First-principles data

DFT (PBEsol) gives bcc Mo a density of 10.38 g/cm^3, a ⟨dNN⟩ of 2.712 Å, a cell parameter a of 3.132 Å and a mean bond length between the Mo site and its 8 nearest neighbours of 2.712 Å. Measurements on it find a density of 10.2 g/cm³ (bcc, 298 K) and a = 3.147 Å (bcc, 293 K).
DFT (PBEsol) predicts that ordered AgTe1.5Se0.5 in P-3m1, No. 164 (wavelength: 633, thickness: 10) has a minimum plasma frequency over polarization directions of 4.37 eV, an optical reflectance for 633 nm light of 80 %, a quasi-static Q_LSPR (−ε1/ε2) at 633 nm of 1.24, a lightness in CIE L*a*b* colour space of 92, a CIELAB a* of 0.00 and a b* value of 0.00.
r2SCAN+rVV10 gives Th2N3H in P3m1, No. 156 a density of 9.93 g/cm^3, a signed distance to the hull of all other phases (positive above) of 4 meV per atom and a crystal binding energy relative to isolated atoms of 6.46 eV/atom. In the lab, Th2N3H (monoclinic) shows a density of 9.76 g/cm³ (powder, X-ray density).
DFT (r2SCAN) predicts that RbBaAlF6 in F-43m, No. 216 has a formation enthalpy of -3.8 eV/atom.